Simulation summary

According to PET-MAD-S 1.6 (machine-learned potential), rhombohedral ordered Mg₀.₈Zn₀.₂S in R3m, no. 160 has a ΔHf of -1.54 eV per atom. According to r2SCAN with HSE06 band edges, an I-on-Se substitution (I_Se) in ferroselite (iron diselenide) (at the defect's most favorable μ limit) has a charge-state +1 formation energy (EF at the VB maximum) of 2.15 eV and a charge-state 0 formation energy (EF at the VB maximum) of 3.72 eV. At the r²SCAN level, tetragonal MnLiSb in P4/nmm, no. 129 (remark: not the ground state; doubtful) shows a ΔHf of -0.41 eV per atom. At the r²SCAN level, tetragonal InMg₂AgS₄ in I4̄2m, no. 121 shows a C11 of 73.8 GPa, a C12 of 53.5 GPa, a C13 of 52.5 GPa, a C33 of 70.0 GPa, a C44 of 26.1 GPa and a C66 of 26.9 GPa.